Calculated properties

crystal & space group & functional & remark & result \\
\hline
Ca$_{2}$O$_{8}$Si$_{3}$ & C2/m & SevenNet-0 (machine-learned potential) & - & cell volume V (26 atoms) 278.6 Å³ \\
H2CdO2 & P-3m1 & PBE+D3(BJ) & - & unit cell volume 50.10 Å³; number of formula units Z 1; volume per atom 10.02 Å³ \\
CoIn2 & P4/mmm & MS1 & - & cell volume 57.13 Å³; number of atoms in the cell 3 \\
S$_{4}$Se$_{4}$U$_{3}$Zr & Pm & DFT-r2SCAN & - & unit cell volume (12 atoms) 258.8 Å³ \\
AlCoAg$_{14}$ intermetallic & Cmmm & PET-OMat-S (machine-learned potential) & - & cell volume V 551.5 Å³; number of atoms in the cell 32 \\
barium manganese iron phosphide (BaMnFeP$_{2}$) & I$\bar{4}$m2 & DFT-r2SCAN & - & unit cell volume 195.3 Å³; number of formula units Z 2 \\
SmNi2P2 & Fmmm, no. 69 & DFT-r2SCAN & - & unit-cell volume (20 atoms) 290.9 Å³; volume per atom 14.54 Å³ \\
tantalum iridium silicide (Ta$_{3}$IrSi$_{4}$) & Pm & DFT-r2SCAN & - & conventional cell volume 120.8 Å³; number of formula units Z 1; volume per atom 15.10 Å³ \\
lead mercury indium telluride (PbHgIn$_{2}$Te$_{4}$) & I222 & r²SCAN+rVV10 & - & cell volume 489.9 Å³; number of atoms in the cell 16 \\
tetragonal BiOI & P4/nmm & HSE06+D3 & - & conventional cell volume 139.3 Å³; number of formula units Z 2 \\
AsCuS$_{2}$ & Pnma & r²SCAN+rVV10 & - & cell volume V (16 atoms) 302.1 Å³ \\
CLaMo$_{2}$Si$_{2}$ & P4/mmm & vdW-DF2 & - & cell volume V 105.1 Å³; number of formula units Z 1 \\
nickel manganese niobium oxide (NiMn$_{2}$NbO$_{6}$) & P1 & DFT-r2SCAN & - & unit cell volume (10 atoms) 108.3 Å³ \\
rutile TiO2 & P42/mnm & SevenNet-0 (machine-learned potential) & - & unit-cell volume 64.21 Å³; number of formula units Z 2; volume per atom 10.70 Å³ \\
La3MnInS7 & P6_3, no. 173 & DFT-HSE06 & not the ground state & conventional cell volume 574.8 Å³; number of atoms in the cell 24 \\
InSbSe & Pnma & rev-vdW-DF2 & - & volume of the conventional unit cell 364.1 Å³; number of formula units Z 4 \\